Q: What does GFN1-xTB (tight binding) give for 4H-Cu in P6$_3$/mmc?
A: The energy relative to the face-centred cubic (fcc) structure is 3.84 meV atom⁻¹.